Computed values

Calculations on CaSnCl4 [C2/m, monoclinic] with LDA yield a unit cell volume of 315.7 Å³ and a number of formula units Z of 2.